formula; symmetry; system; theory; result
BaGeIrO6; P312; temp. 600 K; r²SCAN; "frequency at which the normalised accumulated lattice thermal conductivity reaches 50% 60 cm^-1; frequency at which the normalised accumulated lattice thermal conductivity reaches 90% 173 cm^-1"
rhombohedral silver bismuth selenide; R-3m; substitutional vanadium impurity at the Bi site, under the most favorable growth conditions for the defect; r2SCAN with HSE06 band edges; midgap formation energy 0.87 eV
Be4Ga2Ge3SiN10; P2; -; r2SCANh; formation energy -0.84 eV/atom
CaSeO4; I41/a; -; r²SCAN; cV(298 K) 0.597 J g⁻¹ K⁻¹